Simulation summary

compound, space group, theory, result
SrPtZnSi2, I-4m2, r²SCAN, ⟨q_Bader⟩(Sr) 1.36 e; ⟨q_Bader⟩(Pt) -1.34 e; ⟨q_Bader⟩(Zn) 0.21 e; ⟨q_Bader⟩(Si) -0.12 e
K2NaUSe4, No. 10, r2SCAN+rVV10, electron DOS mass m_de 9.2 m₀; 300 K effective density of conduction-band states N_C 7e+20 cm^-3; splitting between the lowest CB and the next like-spin CB 0.00 eV; m_h* 2.7 m₀; m_h* (DOS) 3.6 m₀; effective density of states for holes at T = 300 K 1.7e+20 cm^-3